Simulation summary

K6InO3 in C2/m
functional: r²SCAN+rVV10
unit cell volume: 1442 Å³
number of atoms in the cell: 40

TiPtCu in P4/nmm
functional: r2SCAN
cell volume V: 87.26 Å³
number of atoms in the cell: 6

CsRbMgSe2 in I-4m2
functional: optB88-vdW
unit cell volume (10 atoms): 368.3 Å³
volume per atom: 36.83 Å³

In6Ga4Al2As9N3 in P3m1
functional: PBEsol
unit cell volume: 532.2 Å³
number of atoms in the cell: 24